First-principles data

Calculations on Ag6MnO5 (#63) with PBE+U yield a magnetic moment per formula unit of 0.00 μB. With PBE, we obtain for GaMo4S4Se4 (#8) (remark: another spin order may be lower) a magnetic moment per formula unit of 0.94 μB. With r2SCAN, we obtain for Fe7Pd (#229) a magnetic moment per formula unit of 19.81 μB. Calculations on AsInSn3 (#111) with r2SCAN+rVV10 yield a magnetic moment per formula unit of 0.00 μB. Calculations on Pt15Ag4Ge5 (P-1) with r2SCAN yield a magnetic moment per formula unit of 0.00 μB. Calculations on PdCrO4 (I41md) with LDA yield a magnetic moment per formula unit of 1.84 μB. Calculations on GeHScY (#139) with r2SCAN yield a magnetic moment per formula unit of 0.00 μB. Calculations on Co6LuMgTi4 (#139) with LDA yield a magnetic moment per formula unit of 0.00 μB. Calculations on LaTaO4 (Cmc21) with r2SCAN+rVV10 yield a magnetic moment per formula unit of 0.00 μB. Calculations on Ca2O8V3 (#12) with r2SCAN+rVV10 yield a magnetic moment per formula unit of 3.00 μB. Calculations on Na3FeO4 (Pmn21) with LDA+U (remark: other calculations of this phase find no net moment) yield a magnetic moment per formula unit of 3.00 μB. Calculations on Cr8CuFe3S16 (#160) with r2SCAN yield a magnetic moment per formula unit of 11.00 μB.